Task: estimate the r2SCAN+rVV10 with HSE06 band edges result for a V_Te center in Mg₄TeSe₂S in #115 (at the chemical potential limit most favorable to the defect).
Answer: formation energy for EF in the middle of the band gap 1.35 eV

Q: What does r2SCAN+rVV10 with HSE06 band edges give for Nb on Zr's site in ZrS2 in R-3m (in the growth that favours it most)?
A: The formation energy for EF in the middle of the band gap is 0.50 eV.

Q: What does r2SCAN+rVV10 with HSE06 band edges give for a F_Te center in YCuTe₂ in #156 (Wyckoff 1b, x = 1/3, y = 2/3, z = 0.75, at the chemical potential limit most favourable to the defect)?
A: The formation energy for EF in the middle of the band gap is 1.95 eV.

Task: estimate the r2SCAN with HSE06 band edges result for a N_S center in wurtz-stannite Cu₂ZnSiS₄ (Wyckoff 2a (0, 0.68, 0.34), at the chemical potential limit that most favors the defect) (remark: further charges may be stable).
Answer: formation energy for EF in the middle of the band gap 1.71 eV

Q: What does r2SCAN with HSE06 band edges give for N on Se's site in Ag2CdSiSe2S2 in C2 (in the growth that favours it most) (remark: further charges may be stable)?
A: The formation energy for EF in the middle of the band gap is 2.74 eV.

Task: estimate the r2SCAN with HSE06 band edges result for a Sr_Ag center in wurtz-stannite AgCd₂GaS₄ (at the chemical potential limit most favorable to the defect) (remark: further charges may be stable).
Answer: formation energy for EF in the middle of the band gap 0.91 eV

Task: estimate the r2SCAN+rVV10 with HSE06 band edges result for a Ge_As center in BaAgAs in #194 (at the chemical potential limit most favorable to the defect).
Answer: formation energy for EF in the middle of the band gap 0.07 eV

Q: What does r2SCAN with HSE06 band edges give for an Y_Ge center in Ge (at the chemical potential limit most favorable to the defect)?
A: The formation energy for EF in the middle of the band gap is 3.12 eV.